Simulation summary

[HSE06+SOC] CaZn2F6 in No. 12, electron carriers: peak thermoelectric power factor per relaxation time at 300 K = 3.1 ×10¹⁰ W/(m K² s), peak thermoelectric power factor per relaxation time at 600 K = 8.7 ×10¹⁰ W/(m K² s), peak thermoelectric power factor per relaxation time at 900 K = 16 ×10¹⁰ W/(m K² s)
[HSE06+SOC] CaTiS3 in No. 62, electron carriers: peak thermoelectric power factor per relaxation time at 300 K = 24 ×10¹⁰ W/(m K² s), peak thermoelectric power factor per relaxation time at 600 K = 52 ×10¹⁰ W/(m K² s), peak thermoelectric power factor per relaxation time at 900 K = 77 ×10¹⁰ W/(m K² s)
[HSE06+SOC] Zr2RuPtSb2 in No. 122, hole transport: maximum S²σ/τ at 300 K for abs(S) ≥ 100 μV/K = 13 ×10¹⁰ W/(m K² s)
[r2SCAN+SOC] Zn4OS3 in P-43m, holes: peak thermoelectric power factor per relaxation time at 300 K = 21 ×10¹⁰ W/(m K² s), peak thermoelectric power factor per relaxation time at 600 K = 66 ×10¹⁰ W/(m K² s), peak thermoelectric power factor per relaxation time at 900 K = 110 ×10¹⁰ W/(m K² s)
[r2SCAN+SOC] Ag2GaBS4 in No. 82, electron carriers: maximum S²σ/τ at 600 K for abs(S) ≥ 100 μV/K = 5.1 ×10¹⁰ W/(m K² s), maximum S²σ/τ at 900 K for abs(S) ≥ 100 μV/K = 10 ×10¹⁰ W/(m K² s)
[r2SCAN+SOC] SrCuSb in No. 194, hole transport (remark: The undoped crystal's own electrons and holes change the coefficient by 10 μV/K or more up to 10¹⁹ per cm³ at 300 K, up to 10¹⁹ at 600 K and up to 10²⁰ at 900 K, and the second set's often at heavier doping and lower temperature too. Those values hang on the overlap, and on giving electrons and holes the same relaxation time. r2SCAN can close a real gap. HSE06 gives these bands a gap of 0.23 eV): peak thermoelectric power factor per relaxation time at 300 K = 2.5 ×10¹⁰ W/(m K² s), peak thermoelectric power factor per relaxation time at 600 K = 8.8 ×10¹⁰ W/(m K² s), peak thermoelectric power factor per relaxation time at 900 K = 17 ×10¹⁰ W/(m K² s)
[r2SCAN+SOC] NbOBr3 in No. 113, hole transport: peak thermoelectric power factor per relaxation time at 300 K = 10 ×10¹⁰ W/(m K² s), peak thermoelectric power factor per relaxation time at 600 K = 13 ×10¹⁰ W/(m K² s), peak thermoelectric power factor per relaxation time at 900 K = 14 ×10¹⁰ W/(m K² s)
[r2SCAN+SOC] SrGeO3 in No. 2, electron carriers: peak thermoelectric power factor per relaxation time at 300 K = 2.7 ×10¹⁰ W/(m K² s), peak thermoelectric power factor per relaxation time at 600 K = 7.5 ×10¹⁰ W/(m K² s), peak thermoelectric power factor per relaxation time at 900 K = 14 ×10¹⁰ W/(m K² s)
[HSE06+SOC] LiAlMo2O8 in P-1, electrons (remark: The electrons are so heavy that they may hop rather than move in bands, which the calculation assumes): peak thermoelectric power factor per relaxation time at 300 K = 5.6 ×10¹⁰ W/(m K² s), peak thermoelectric power factor per relaxation time at 600 K = 6.5 ×10¹⁰ W/(m K² s), peak thermoelectric power factor per relaxation time at 900 K = 7.4 ×10¹⁰ W/(m K² s)
[r2SCAN+SOC] PbFCl-type SrClF, hole transport (remark: The holes are so heavy that they may hop rather than move in bands, which the calculation assumes): peak thermoelectric power factor per relaxation time at 300 K = 12 ×10¹⁰ W/(m K² s), peak thermoelectric power factor per relaxation time at 600 K = 24 ×10¹⁰ W/(m K² s), peak thermoelectric power factor per relaxation time at 900 K = 27 ×10¹⁰ W/(m K² s)
[HSE06+SOC] YAgW2O8 in C2/m, holes: peak thermoelectric power factor per relaxation time at 300 K = 10 ×10¹⁰ W/(m K² s), peak thermoelectric power factor per relaxation time at 600 K = 12 ×10¹⁰ W/(m K² s), peak thermoelectric power factor per relaxation time at 900 K = 11 ×10¹⁰ W/(m K² s)
[HSE06+SOC] Bi2Ti2O7 in C2/m, electrons: peak thermoelectric power factor per relaxation time at 300 K = 4.5 ×10¹⁰ W/(m K² s), peak thermoelectric power factor per relaxation time at 600 K = 13 ×10¹⁰ W/(m K² s), peak thermoelectric power factor per relaxation time at 900 K = 21 ×10¹⁰ W/(m K² s)
[r2SCAN+SOC] MgAu2F8 in No. 14, hole transport (remark: The holes are so heavy that they may hop rather than move in bands, which the calculation assumes): peak thermoelectric power factor per relaxation time at 300 K = 17 ×10¹⁰ W/(m K² s), peak thermoelectric power factor per relaxation time at 600 K = 20 ×10¹⁰ W/(m K² s), peak thermoelectric power factor per relaxation time at 900 K = 19 ×10¹⁰ W/(m K² s)
[HSE06+SOC] Mg6ZrS8 in Fm-3m, holes: peak thermoelectric power factor per relaxation time at 300 K = 16 ×10¹⁰ W/(m K² s), peak thermoelectric power factor per relaxation time at 600 K = 45 ×10¹⁰ W/(m K² s), peak thermoelectric power factor per relaxation time at 900 K = 65 ×10¹⁰ W/(m K² s)
[r2SCAN+SOC] Na2Mg(CO3)2 in R-3, electrons: peak thermoelectric power factor per relaxation time at 300 K = 4.7 ×10¹⁰ W/(m K² s), peak thermoelectric power factor per relaxation time at 600 K = 13 ×10¹⁰ W/(m K² s), peak thermoelectric power factor per relaxation time at 900 K = 22 ×10¹⁰ W/(m K² s)
[r2SCAN+SOC] L12 TiPt3 in Pm-3m, holes (remark: The undoped crystal's own electrons and holes change the coefficient by 10 μV/K or more up to 10²¹ per cm³ at 300 K, up to 10²¹ at 600 K and up to 10²¹ at 900 K, and the second set's often at heavier doping and lower temperature too. Those values, of which some even have their sign reversed, hang on the overlap, and on giving electrons and holes the same relaxation time. HSE06 gives these bands no gap): peak thermoelectric power factor per relaxation time at 900 K = 0.0028 ×10¹⁰ W/(m K² s)
[r2SCAN+SOC] AgTaO(SeO3)2 in No. 63, hole transport (remark: The holes are so heavy that they may hop rather than move in bands, which the calculation assumes): peak thermoelectric power factor per relaxation time at 300 K = 6.7 ×10¹⁰ W/(m K² s), peak thermoelectric power factor per relaxation time at 600 K = 6.3 ×10¹⁰ W/(m K² s), peak thermoelectric power factor per relaxation time at 900 K = 4.9 ×10¹⁰ W/(m K² s)
[r2SCAN+SOC] In2(C2O4)(SeO3)2·4H2O in No. 2, hole transport: peak thermoelectric power factor per relaxation time at 300 K = 9.2 ×10¹⁰ W/(m K² s), peak thermoelectric power factor per relaxation time at 600 K = 14 ×10¹⁰ W/(m K² s), peak thermoelectric power factor per relaxation time at 900 K = 15 ×10¹⁰ W/(m K² s)
[HSE06+SOC] CaMg2WN4 in Pmn21, holes: peak thermoelectric power factor per relaxation time at 300 K = 24 ×10¹⁰ W/(m K² s), peak thermoelectric power factor per relaxation time at 600 K = 37 ×10¹⁰ W/(m K² s), peak thermoelectric power factor per relaxation time at 900 K = 39 ×10¹⁰ W/(m K² s)
[r2SCAN+SOC] double perovskite Sr2ZnWO6 in No. 14, electron carriers: peak thermoelectric power factor per relaxation time at 300 K = 16 ×10¹⁰ W/(m K² s), peak thermoelectric power factor per relaxation time at 600 K = 22 ×10¹⁰ W/(m K² s), peak thermoelectric power factor per relaxation time at 900 K = 21 ×10¹⁰ W/(m K² s)
[r2SCAN+SOC] α-TeO2 in No. 92, hole transport: peak thermoelectric power factor per relaxation time at 300 K = 23 ×10¹⁰ W/(m K² s), peak thermoelectric power factor per relaxation time at 600 K = 43 ×10¹⁰ W/(m K² s), peak thermoelectric power factor per relaxation time at 900 K = 52 ×10¹⁰ W/(m K² s)
[r2SCAN+SOC] palladinite (PdO), hole transport (remark: The undoped crystal's own electrons and holes change the coefficient by 10 μV/K or more up to 10²¹ per cm³ at 300 K, up to 10²¹ at 600 K and up to 10²¹ at 900 K, and the second set's often at heavier doping and lower temperature too. Those values hang on the overlap, and on giving electrons and holes the same relaxation time. r2SCAN can close a real gap): peak thermoelectric power factor per relaxation time at 300 K = 11 ×10¹⁰ W/(m K² s), peak thermoelectric power factor per relaxation time at 600 K = 18 ×10¹⁰ W/(m K² s), peak thermoelectric power factor per relaxation time at 900 K = 20 ×10¹⁰ W/(m K² s)
[HSE06+SOC] Sr3B6O11F2 in No. 4, hole transport (remark: The holes are so heavy that they may hop rather than move in bands, which the calculation assumes): peak thermoelectric power factor per relaxation time at 300 K = 1.8 ×10¹⁰ W/(m K² s), peak thermoelectric power factor per relaxation time at 600 K = 1.1 ×10¹⁰ W/(m K² s), peak thermoelectric power factor per relaxation time at 900 K = 0.87 ×10¹⁰ W/(m K² s)
[r2SCAN+SOC] Ga2GeO5 in No. 58, electron carriers: peak thermoelectric power factor per relaxation time at 900 K = 12 ×10¹⁰ W/(m K² s)